{"formula": "tetragonal YCu₂Ga₂", "sg": "I4/mmm", "xc": "DFT-PBEsol", "volume of the conventional unit cell [Å³]": 165.1, "number of formula units Z": 2}
{"formula": "cubic lithium iodide", "sg": "Fm-3m", "xc": "DFT-PBEsol", "volume of the conventional unit cell (Z = 4) [Å³]": 205.5}
{"formula": "C8H24Br2N4", "sg": "P21/c", "xc": "r²SCAN+rVV10", "volume of the conventional unit cell [Å³]": 660.4, "number of atoms in the cell": 76}
{"formula": "rhombohedral MgSb₂Te₄", "sg": "R-3m", "xc": "rev-vdW-DF2", "unit-cell volume (hexagonal axes) [Å³]": 654.6, "number of formula units Z": 3, "volume per atom [Å³]": 31.17}
{"formula": "Cd2Al2Te5", "sg": "P-3m1", "xc": "MACE-MPA-0+D3(BJ) (machine-learned potential)", "unit cell volume [Å³]": 274.9, "number of atoms in the cell": 9, "volume per atom [Å³]": 30.54}
{"formula": "hexagonal ThCu₂H₂", "sg": "P6/mmm", "xc": "DFT (LDA)", "unit cell volume (Z = 1) [Å³]": 58.19}
{"formula": "trigonal CoCuIn₃", "sg": "P3m1", "xc": "DFT-r2SCAN", "unit cell volume [Å³]": 90.41, "number of atoms in the cell": 5}
{"formula": "monoclinic Na₂YScS₄", "sg": "P2/m", "xc": "DFT-HSE06", "volume of the unit cell (Z = 1) [Å³]": 171.4, "volume per atom [Å³]": 21.42}
{"formula": "wolframite-type scandium tantalate", "xc": "SevenNet-l3i5+D3(BJ) (machine-learned potential)", "conventional cell volume (12 atoms) [Å³]": 141.3}
{"formula": "tetragonal Rb₅AuI₄", "sg": "I4/mmm", "xc": "PET-MAD-S 1.6+D3(BJ) (machine-learned potential)", "conventional cell volume [Å³]": 947.2, "number of formula units Z": 2}
{"formula": "rhombohedral GeSiP₂", "sg": "R3m", "xc": "rev-vdW-DF2", "unit cell volume (hexagonal axes) [Å³]": 280.1, "number of formula units Z": 3}
{"formula": "antiperovskite La3InN", "sg": "Pm-3m", "xc": "r²SCAN+rVV10", "volume of the unit cell [Å³]": 134.0, "number of formula units Z": 1, "volume per atom [Å³]": 26.81}